First-principles data

- hexagonal HfTe2 (P6_3mc): rVV10 unit cell volume 191.2 Å³, number of atoms in the cell 6